{"formula": "Mg₅Hf₃", "sg": "#123", "xc": "r2SCAN meta-GGA", "formation energy relative to the convex hull [meV/atom]": 28, "crystal binding energy relative to isolated atoms [eV/atom]": 3.43, "electronic DOS g(E_F) [per eV per atom]": 0.65, "band-structure Sommerfeld coefficient γ_band [mJ/(mol K²)]": 12.32, "ρ [g/cm3]": 6.09, "ΔH_f (incl. SOC) [eV/atom]": 0.023}
{"formula": "rhombohedral graphite (C)", "sg": "R-3m", "xc": "r2SCAN+rVV10", "formation energy relative to the convex hull [meV/atom]": 0.0, "crystal binding energy relative to isolated atoms [eV/atom]": 7.71, "electronic DOS g(E_F) [per eV per atom]": 0.002, "band-structure Sommerfeld coefficient γ_band [mJ/(mol K²)]": 0.005, "ρ [g/cm3]": 2.28, "measured": "C (fcc): density 3.515 g/cm³; C (graphite): Sommerfeld coefficient 0.0138 mJ/(mol K²) (single crystal, natural crystal, fit below 1.2 K, low-temperature calorimetry); C (phase not stated): cohesive energy 7.37 eV per atom"}
{"formula": "In₄BiP₃", "sg": "#215", "xc": "PET-OMAD-S (machine-learned potential)", "orientation-averaged linear thermal expansion coefficient α_L(300 K) [10⁻⁶/K]": 5.802, "Grüneisen constant γ at 300 K": 0.685, "C_p(300 K) [J/(mol K)]": 186.64, "entropy at 298.15 K [J/(mol K)]": 297.60}
{"formula": "Y2CoRhAl4", "sg": "Amm2", "xc": "r2SCAN meta-GGA", "formation energy relative to the convex hull [meV/atom]": 33, "crystal binding energy relative to isolated atoms [eV/atom]": 4.78, "electronic DOS g(E_F) [per eV per atom]": 0.64, "band-structure Sommerfeld coefficient γ_band [mJ/(mol K²)]": 12.08, "ρ [g/cm3]": 5.09}
{"formula": "Ti₃CoPt₂Ge₃", "sg": "#155", "xc": "PBEsol+DMFT", "electronic specific-heat coefficient γ [mJ/(mol K²)]": 15.543}
{"formula": "Zr₂OSe₃", "sg": "#166", "case": "element: O", "xc": "PET-MAD, harmonic, on a structure that the potential relaxed and DFT didn't", "upper-to-lower edge frequency ratio of the lowest phonon band gap (machine-learning potential, 1 if no gap)": 1.03, "ZPE (MLIP) [meV/atom]": 35.7, "S_vib (298 K, MLIP) [J/(mol K)]": 193.2, "oxygen phonon band centre from a machine-learned interatomic potential [1/cm]": 393, "mean force constant of O from a machine-learned potential [N/m]": 158}
{"formula": "MoMnPd₄", "sg": "#123", "xc": "r2SCAN meta-GGA", "formation energy relative to the convex hull [meV/atom]": 16, "crystal binding energy relative to isolated atoms [eV/atom]": 4.46, "electronic DOS g(E_F) [per eV per atom]": 0.43, "band-structure Sommerfeld coefficient γ_band [mJ/(mol K²)]": 6.12, "ρ [g/cm3]": 10.78}
{"formula": "PtV₂S₄Se₂", "sg": "#12", "case": "cell parameters taken from PtNb₂S₄Se₂", "xc": "PBEsol+DMFT", "electronic specific-heat coefficient γ [mJ/(mol K²)]": 5.049}
{"formula": "magnesite (MgCO₃)", "case": "P = 15 GPa", "xc": "r2SCAN meta-GGA", "wavenumber of the lowest-lying optical phonon at the Brillouin zone centre (negative if imaginary) [1/cm]": 236.0, "orientation-averaged linear thermal expansion coefficient α_L(300 K) [10⁻⁶/K]": 5.886, "Grüneisen constant γ at 300 K": 1.161, "C_p(300 K) [J/(mol K)]": 70.10, "entropy at 298.15 K [J/(mol K)]": 53.60, "measured": "MgCO3 (R-3c) at ambient pressure: heat capacity 75.52 J/(mol K) (298 K); MgCO3 (calcite, R-3c) at ambient pressure: linear thermal expansion coefficient 11 10⁻⁶/K (single value for anisotropic crystal); MgCO3 (magnesite, R-3c) at ambient pressure: Grüneisen parameter 1.32 (298 K), standard entropy 65.7 J/(mol K) (298.15 K)"}
{"formula": "La2Rh2In3", "sg": "C2/m", "xc": "r2SCAN meta-GGA", "formation energy relative to the convex hull [meV/atom]": 56, "crystal binding energy relative to isolated atoms [eV/atom]": 4.44, "electronic DOS g(E_F) [per eV per atom]": 0.61, "band-structure Sommerfeld coefficient γ_band [mJ/(mol K²)]": 10.01, "ρ [g/cm3]": 8.38}
{"formula": "RuCo₂CuAl₄", "sg": "#166", "xc": "PBEsol+DMFT", "electronic specific-heat coefficient γ [mJ/(mol K²)]": 21.272}
{"formula": "chalcopyrite MgSnP₂", "xc": "PET-OMAD-S (machine-learned potential)", "wavenumber of the lowest-lying optical phonon at the Brillouin zone centre (negative if imaginary) [1/cm]": 83.42, "orientation-averaged linear thermal expansion coefficient α_L(300 K) [10⁻⁶/K]": 3.894, "Grüneisen constant γ at 300 K": 0.459, "C_p(300 K) [J/(mol K)]": 88.92, "entropy at 298.15 K [J/(mol K)]": 114.92}
{"formula": "Sc2Sn", "sg": "P63/mmc", "xc": "r2SCAN, harmonic, at constant volume", "harmonic vibrational heat capacity at 298 K calculated with r2SCAN [J/(mol K)]": 70.8}
{"formula": "ZrPd₇Ge₂", "sg": "#139", "xc": "r2SCAN meta-GGA", "formation energy relative to the convex hull [meV/atom]": 27, "crystal binding energy relative to isolated atoms [eV/atom]": 4.84, "electronic DOS g(E_F) [per eV per atom]": 0.22, "band-structure Sommerfeld coefficient γ_band [mJ/(mol K²)]": 5.3, "ρ [g/cm3]": 10.04}
{"formula": "EuFe2Al8", "sg": "Pbam", "xc": "r2SCAN meta-GGA", "formation energy relative to the convex hull [meV/atom]": 0.0, "crystal binding energy relative to isolated atoms [eV/atom]": 3.98, "electronic DOS g(E_F) [per eV per atom]": 0.38, "band-structure Sommerfeld coefficient γ_band [mJ/(mol K²)]": 9.9, "ρ [g/cm3]": 4.41}
{"formula": "Zr₆CrSb₂", "sg": "#189", "case": "ε = -1.5% along [11̄00], all other strain components zero", "xc": "PBEsol+DMFT", "electronic specific-heat coefficient γ [mJ/(mol K²)]": 17.676}